Calculated properties

rock-salt europium telluride (Fm-3m) was studied in r2SCAN+U, where its mean atomic spin moment of europium including its induced spin density equals 6.98 Bohr magnetons.